crystal, space group, case, method, remark, result
half-Heusler TaRuSb, -, -, DFT-r2SCAN, -, V/N 19.4 A^3/atom
La5Ga2, Ibam, -, DFT-r2SCAN, -, average Bader volume per La atom 29.3 Å3; average Bader volume per Ga atom 33.2 Å3
K2Ag2ZrS4, C2, "neutral Zr vacancy, 36-atom cell", revPBE0, doubtful, net μ_spin per cell 2 μB
Co3ZnC, Pm-3m, "(100)-oriented surface, top layer Co2C, then CoZn", DFT-r2SCAN, -, E_vac − EF 4.96 eV
C16H24AgKN4O12, I4/m, holes, r²SCAN with spin–orbit coupling, "The holes are so heavy that they may hop rather than move in bands, which the calculation assumes", Seebeck coefficient at 600 K and a carrier concentration of 1e+18 cm⁻³ 732 μV/K; Seebeck coefficient at 600 K and a carrier concentration of 1e+19 cm⁻³ 534 μV/K; Seebeck coefficient at 600 K and a carrier concentration of 1e+20 cm⁻³ 335 μV/K; Seebeck coefficient at 600 K and a carrier concentration of 1e+21 cm⁻³ 136 μV/K
GePb8C, R3m, -, vdW-DF3-opt2, -, enthalpy of formation 0.67 eV atom⁻¹
SrNbO3, Cmcm, -, DFT-r2SCAN, -, ε2^inter(3 eV) 1.7; ε2^inter(5 eV) 4.1
MgTi, Cmme, -, DFT-r2SCAN, -, number of 3d electrons per titanium atom in filled states 3.0; mean energy of the filled titanium 3d states measured from the Fermi level -1.41 eV
NdCuTe2, P21/c, (011)-oriented surface, r²SCAN+rVV10, -, surface energy σ 0.49 J/m2
Rb5ICl4, C2/m, -, r²SCAN+rVV10, -, effective hole mass parallel to b 0.79 m_e
CeCoIn5, P4/mmm, -, DFT-r2SCAN, -, width of the energy range where the principal components of Re ε differ in sign 0.00 eV; avg. Im ε_inter for λ from 800 to 2500 nm 42
Mn3Ni5, Cmmm, uniaxially strained by -1% along [010], DFT-r2SCAN, -, magnetic moment 1.78 Bohr magnetons per atom